- CsTi2Cl7 (P2/c), at 300 K: r2SCAN+U+rVV10 frequency below which heat is carried (50%) 31 cm-1, frequency below which heat is carried (90%) 170 cm-1
- BiCu2O2(AsO4) (Pnma), at 300 K: DFT (r2SCAN) frequency below which heat is carried (50%) 50 cm-1, frequency below which heat is carried (90%) 226 cm-1
- FeGa (R-3m), at 600 K: DFT (r2SCAN) frequency below which heat is carried (50%) 51 cm-1, frequency below which heat is carried (90%) 148 cm-1
- La4Si2O7S3 (I41/amd), at 300 K: DFT (r2SCAN) frequency below which heat is carried (50%) 46 cm-1, frequency below which heat is carried (90%) 143 cm-1
- Ag3NbTe4 (P-43m), at 300 K: r2SCAN+rVV10 frequency below which heat is carried (50%) 17 cm-1, frequency below which heat is carried (90%) 45 cm-1
- CoAsS (Pmn21), at 300 K: DFT (r2SCAN) frequency below which heat is carried (50%) 110 cm-1, frequency below which heat is carried (90%) 215 cm-1
- HoTaO4 (P2/c), at 300 K: DFT (r2SCAN) frequency below which heat is carried (50%) 65 cm-1, frequency below which heat is carried (90%) 288 cm-1
- FeSc2SnO6 (P1), at 300 K: r2SCAN+U frequency below which heat is carried (50%) 69 cm-1, frequency below which heat is carried (90%) 174 cm-1
- wurtzite BP, at 300 K: DFT (r2SCAN) frequency below which heat is carried (50%) 184 cm-1, frequency below which heat is carried (90%) 342 cm-1
- BaTh(PO4)2 (C2/c), at 600 K: DFT (r2SCAN) frequency below which heat is carried (50%) 47 cm-1, frequency below which heat is carried (90%) 547 cm-1
- BaTiSi3O9 (P-6c2), at 600 K: DFT (r2SCAN) frequency below which heat is carried (50%) 86 cm-1, frequency below which heat is carried (90%) 397 cm-1
- Cu2SiS3 (Cmc21), at 600 K: DFT (r2SCAN) frequency below which heat is carried (50%) 36 cm-1, frequency below which heat is carried (90%) 65 cm-1
- BaAl4As2O12 (I4/m), at 600 K: DFT (r2SCAN) frequency below which heat is carried (50%) 80 cm-1, frequency below which heat is carried (90%) 321 cm-1
- Li6CoO4 (P42/nmc), at 600 K: r2SCAN+U frequency below which heat is carried (50%) 97 cm-1, frequency below which heat is carried (90%) 367 cm-1
- L11 PtCu, at 600 K: DFT (r2SCAN) frequency below which heat is carried (50%) 72 cm-1, frequency below which heat is carried (90%) 140 cm-1
- Na2MnTe2 (Ibam), at 300 K: r2SCAN+rVV10 frequency below which heat is carried (50%) 26 cm-1, frequency below which heat is carried (90%) 62 cm-1